crystal	symmetry	functional	result
NbNi₂Pt₂	C2/c	DFT (r2SCAN)	cell volume (20 atoms) 275.6 Å³; volume per atom 13.78 Å³
gamma-CuBr	-	DFT-PBEsol	cell volume (8 atoms) 174.6 Å³